DFT results

r2SCAN+rVV10 gives Ga<sub>2</sub>MnTe<sub>3</sub>S (P1) a mean combined spin moment of each Mn atom and the polarization it induces of 5 Bohr magnetons. r2SCAN+SOC predicts that VNbGe4 (C2/m) has a formation energy per atom of -0.15 eV atom⁻¹. BEEF-vdW gives TaSc<sub>2</sub>N<sub>3</sub>O (Immm) (remark: doubtful: the gap is so narrow that the bands may be inverted) a directionally averaged hole effective mass (harmonic mean) of 0.639 m_0. HSE06 predicts that AgCuSn4 (P4/mmm) has a calculated VBM–CBM gap of 0.00 eV. r²SCAN predicts that La6Ge2N (P21/c) has a ΔE<sub>hull</sub> of 27 meV per atom, a cohesive energy per atom of 4.85 eV atom⁻¹ and a ρ of 6.15 g cm⁻³. r2SCAN+rVV10 predicts that Rb2KAg3P2 (R-3m) has an atomic volume of 27.5 Å³/atom. HSE06 predicts that ordered LaBr<sub>2.5</sub>Cl<sub>0.5</sub> (Pm) has a calculated VBM–CBM gap of 4.72 eV. r2SCAN with HSE06 band edges gives a Ge antisite on the Zn site in β-NaFeO2-type ZnGeN<sub>2</sub> (equilibrated with the crystal's decomposition phases) a defect formation energy ΔH<sub>D</sub>,q (q = +2, E<sub>F</sub> = E<sub>V</sub>) of -2.45 eV and a defect formation energy ΔH<sub>D</sub>,q (q = 0, E<sub>F</sub> = E<sub>V</sub>) of 3.67 eV. r²SCAN gives IrRu<sub>3</sub>O<sub>8</sub> (Immm) a rigidity modulus of 108 GPa and a modulus of elasticity of 285 GPa. r2SCAN+rVV10 gives Al<sub>2</sub>Cu (P4/mmm) a formation energy per atom of -0.10 eV atom⁻¹. As measured, Al2Cu (I4/mcm) has a formation enthalpy of -9.75 kcal/mol (298 K). r²SCAN predicts that RuMn<sub>6</sub>TaAs<sub>2</sub> (P4mm) has a formation energy per atom of -0.24 eV atom⁻¹. r²SCAN predicts that KNaTeO3·3H2O (P31c) has an ordinary index of refraction n<sub>o</sub> (E ⊥ c) of 1.631 and a refractive index for light polarized along the c axis of 1.590.